Simulation summary

Mo1 Ta1 (Pm-3m) (on the lattice of WMo) was studied in EAM (force field), where its polycrystalline longitudinal elastic wave velocity v_l equals 5.198 km s⁻¹, its v_t (polycrystal) equals 2.572 km s⁻¹ and its Debye temperature from elastic wave velocities equals 341.8 K.